First-principles data

gamma-sodium aluminate, temperature: 300 K by r²SCAN → frequency below which heat is carried in 100 nm grains (50%) 90 cm-1, frequency below which heat is carried in 100 nm grains (90%) 405 cm-1
monoclinic LaCrO4(OH) (space group P21/c), temperature: 300 K by r²SCAN → frequency below which heat is carried in 100 nm grains (50%) 49 cm-1
AlGeSe3 (space group P-31m), at 600 K by r²SCAN+rVV10 → frequency below which heat is carried in 100 nm grains (50%) 51 cm-1, frequency below which heat is carried in 100 nm grains (90%) 93 cm-1
orthorhombic CaYO(BO3) (space group Pnma), temperature: 600 K by r²SCAN → frequency below which heat is carried in 100 nm grains (50%) 91 cm-1, frequency below which heat is carried in 100 nm grains (90%) 296 cm-1